| Compound | Symmetry | Functional | Result |
|---|---|---|---|
| NF3 | P213 | r2SCAN+rVV10, harmonic | ratio of upper to lower edge energy of the lowest-energy phonon gap with the r2SCAN meta-GGA (taken as 1 if gapless) 5.36; zero-point energy (r2SCAN) 72.6 meV per atom; S_vib(298 K, r2SCAN) 133.2 J/(mol K) |
| HgBeS₂ | I4̄2d | r2SCAN+rVV10, harmonic | ratio of upper to lower edge energy of the lowest-energy phonon gap with the r2SCAN meta-GGA (taken as 1 if gapless) 1.41; zero-point energy (r2SCAN) 50.0 meV per atom; S_vib(298 K, r2SCAN) 114.4 J/(mol K) |
| RaHfO₃ | Pm3̄m | r2SCAN, harmonic | ratio of upper to lower edge energy of the lowest-energy phonon gap with the r2SCAN meta-GGA (taken as 1 if gapless) 1.21; zero-point energy (r2SCAN) 51.4 meV per atom; S_vib(298 K, r2SCAN) 129.0 J/(mol K); octahedral tilt mode frequency (r2SCAN, negative if imaginary) 149 cm⁻¹ |
| Ti₂Ge₂N | P6₃/mmc | r2SCAN, harmonic | ratio of upper to lower edge energy of the lowest-energy phonon gap with the r2SCAN meta-GGA (taken as 1 if gapless) 1.34; zero-point energy (r2SCAN) 49.7 meV per atom; S_vib(298 K, r2SCAN) 129.0 J/(mol K) |